Calculated properties

trigonal Mn2Fe3Al4 in P-3m1, No. 164 by PBEsol => total magnetic moment 6.34 μB/formula unit
rhombohedral Sc4CoNi2Zn in R-3m, No. 166 by r2SCAN => net moment 0.00 μB/formula unit
rhombohedral FeHfN2 in R-3m, No. 166 by r2SCAN => magnetic moment 0.00 μB per formula unit
tetragonal Sc4Ti2N in I4/mmm, No. 139 by PBEsol+SOC (remark: another spin order may be lower) => total spin moment 4.02 μB per formula unit